First-principles data

formula, symmetry, method, remark, result
PbBi4S7, "Cm, monoclinic", r2SCAN+rVV10, -, volume of the unit cell (Z = 2) 620.9 Å³; volume per atom 25.87 Å³
Xe, "Im-3m, cubic", LDA, -, unit cell volume (2 atoms) 102.3 Å³; volume per atom 51.13 Å³
TcGaGe, Cmcm, PBEsol, -, unit cell volume 169.9 Å³; number of atoms in the cell 12
Au3IrOF4, "P1, triclinic", r2SCAN+rVV10, -, cell volume V 375.3 Å³; number of atoms in the cell 27
SrFeCuAs2, "I-4m2, tetragonal", r²SCAN, -, cell volume V (10 atoms) 198.8 Å³
Cd4SnSTe2Se2, "C2/m, monoclinic", PET-OMat-S (machine-learned potential), -, cell volume (Z = 2) 523.4 Å³; volume per atom 26.17 Å³
Ta5V, "P4/mmm, tetragonal", PBEsol, -, unit-cell volume (6 atoms) 101.7 Å³
HfPo, "P63/mmc, hexagonal", PBEsol+SOC, -, unit cell volume 98.35 Å³; number of formula units Z 2
La4PdPS2, "P2/m, monoclinic", BLYP, -, volume of the conventional unit cell 228.7 Å³; number of atoms in the cell 8
Co2NiB3, "P21/m, monoclinic", PBE, -, volume of the unit cell 94.32 Å³; number of formula units Z 2
ScZrV2Sb2, "I4mm, tetragonal", SCAN+rVV10, -, unit-cell volume 228.7 Å³; number of atoms in the cell 12
La3O4, P-3m1, r²SCAN, -, unit-cell volume 258.0 Å³; number of formula units Z 2
Cs5P5Se12, "P-4, tetragonal", HSEsol, -, unit-cell volume (Z = 2) 1463 Å³; volume per atom 33.24 Å³
Pb3ZrTi2O9, "Cmm2, orthorhombic", MACE-MPA-0 (machine-learned potential), -, volume of the conventional unit cell (30 atoms) 444.3 Å³
Bi2AsS, "R-3m, rhombohedral", optB88-vdW, -, "conventional cell volume (hexagonal axes, Z = 3) 327.9 Å³; volume per atom 27.33 Å³"
FrDy2AlO5, "I4/mcm, tetragonal", r²SCAN, -, unit-cell volume 503.3 Å³; number of atoms in the cell 36
LiVSe3, "Cm, monoclinic", optB88-vdW, -, unit cell volume 251.6 Å³; number of formula units Z 2; volume per atom 25.16 Å³
MgScHf, "I4mm, tetragonal", LDA, -, cell volume V (Z = 2) 127.6 Å³
Au5Ni, P4/mmm, HSE06, -, volume of the conventional unit cell (6 atoms) 98.04 Å³; volume per atom 16.34 Å³
Mg3Zn2CdS3Se3, Cm, PBEsol, -, cell volume 571.1 Å³; number of atoms in the cell 24
Ag3ZnAl4, Pmn21, r²SCAN, -, cell volume (16 atoms) 259.0 Å³
InAl5As5Sb, "Cm, monoclinic", PBEsol, -, volume of the unit cell (Z = 2) 593.9 Å³; volume per atom 24.75 Å³
WAg, Cmmm, r²SCAN, -, volume of the unit cell (4 atoms) 66.00 Å³
InZrTaN4, P4122, r²SCAN, -, unit cell volume 367.6 Å³; number of formula units Z 4
Rb3Sc2AlSb3H3, "R3, rhombohedral", r²SCAN, -, unit cell volume (hexagonal axes) 1076 Å³; number of formula units Z 3; volume per atom 29.90 Å³
In4SiC4, "P63mc, hexagonal", PBEsol, -, volume of the conventional unit cell (Z = 2) 276.8 Å³
SiO2, "C2/c, monoclinic", rigid-ion Morse (force field), doubtful: it relaxed to a cell whose proportions differ from the given one's by over 8%, cell volume 318.5 Å³; number of atoms in the cell 24; volume per atom 13.27 Å³
CaAgAuSiS4, C2, PBEsol, -, conventional cell volume (16 atoms) 340.5 Å³; volume per atom 21.28 Å³
O3-NaRhO2, "R-3m, rhombohedral", PBE, -, unit-cell volume (hexagonal axes) 135.2 Å³; number of atoms in the cell 12
In2SbSe, P4/mmm, TM, -, cell volume (4 atoms) 103.1 Å³
Ag4In5, "C2/m, monoclinic", r²SCAN, -, conventional cell volume (Z = 2) 398.0 Å³; volume per atom 22.11 Å³
ScPdCuSn, "F-43m, cubic", r²SCAN, -, unit cell volume (16 atoms) 270.2 Å³; volume per atom 16.88 Å³